r2SCAN meta-GGA gives Cs2RbAuF6 (Fm-3m, No. 225) a cell volume V of 852.0 Å³ and a number of atoms in the cell of 40. r2SCAN meta-GGA predicts that K2Al5Sb3O16 (P1) has a conventional cell volume (26 atoms) of 291.5 Å³. GGA-PBE gives Hg2ZnSTe2 (P3m1) a unit cell volume of 186.7 Å³ and a number of formula units Z of 1. MACE-MPA-0 (machine-learned potential) predicts that Sr2RuO2S2 (I4/mmm) has a conventional cell volume of 256.1 Å³ and a number of atoms in the cell of 14. r2SCAN meta-GGA gives palladium(II) fluoride (P2_1/c, No. 14) a volume of the unit cell of 232.0 Å³ and a number of formula units Z of 6. HSE06 hybrid DFT gives Mg2STe (P1, No. 1) a unit cell volume of 442.4 Å³ and a number of atoms in the cell of 16. DFT-LDA gives YGa3N4 (I-42m, No. 121) a volume of the conventional unit cell (Z = 2) of 199.3 Å³ and a volume per atom of 12.46 Å³. r2SCAN meta-GGA gives Cr2Se3 (R-3c) a unit-cell volume (hexagonal axes, 30 atoms) of 601.2 Å³. GGA-PBE predicts that Sr2TiHfO6 (Amm2) has a cell volume V of 268.4 Å³ and a number of formula units Z of 2. r2SCAN+rVV10 predicts that Sc3P2 (Pnma, No. 62) has a volume of the unit cell (Z = 4) of 375.2 Å³ and a volume per atom of 18.76 Å³. AM05 predicts that yttrium nitride (P6_3/mmc, No. 194) has a unit cell volume (Z = 2) of 67.29 Å³. GGA-PBE gives YSbTe (P4/nmm, No. 129) a unit cell volume of 170.3 Å³ and a number of atoms in the cell of 6. r2SCAN meta-GGA predicts that roterbärite (BiCuPdSe3) has a unit cell volume (Z = 4) of 554.6 Å³. PET-OMat-S (machine-learned potential) gives W3ZnCd2Al6 (Fmmm, No. 69) a unit cell volume of 772.2 Å³ and a number of atoms in the cell of 48. r2SCAN meta-GGA predicts that Ge10Sn3SiC2 (Cm, No. 8) has a cell volume of 688.7 Å³ and a number of formula units Z of 2. rSCAN gives AuIn (P4/mmm, No. 123) a cell volume of 41.37 Å³ and a number of formula units Z of 1. HSE06 hybrid DFT predicts that Na2LaScTe4 (P2/m, No. 10) has a conventional cell volume of 255.6 Å³ and a number of formula units Z of 1. HSE06 hybrid DFT gives K3O4F (I4/mmm, No. 139) a cell volume V of 282.8 Å³, a number of atoms in the cell of 16 and a volume per atom of 17.68 Å³. EAM (force field) predicts that Pd4Ni (C2/m) has a unit cell volume (10 atoms) of 141.7 Å³ and a volume per atom of 14.17 Å³. r2SCAN meta-GGA gives Ba2Nb2O7 (Cmc21) a cell volume (Z = 4) of 659.6 Å³. r2SCAN+rVV10 gives NH4K5Zn4Sn5S17 (I-4m2) a volume of the conventional unit cell of 1783 Å³ and a number of formula units Z of 2. r2SCAN+rVV10 gives BaGaSn (P3m1) a unit-cell volume (Z = 1) of 94.23 Å³ and a volume per atom of 31.41 Å³. revPBE predicts that C15 ErPt2 has a volume of the conventional unit cell (24 atoms) of 455.8 Å³. r2SCAN+rVV10 gives YFe (P6_3/mmc, No. 194) a unit cell volume (Z = 4) of 183.4 Å³ and a volume per atom of 22.93 Å³.